First-principles data

| Formula | Symmetry | Case | Method | Volume that one added Mg atom takes up [Å³] | Change of the cell's net moment with one Mg atom added [μB] |
|---|---|---|---|---|---|
| AlIn2N3 | Cmc21 | Mg at an interstitial site | DFT (r2SCAN) | 17.1 | 0.00 |